Ti<sub>3</sub>Ag<sub>3</sub>C<sub>2</sub> (space group R-3m, rhombohedral)
functional: r2SCAN
total spin moment: 0.00 μB per formula unit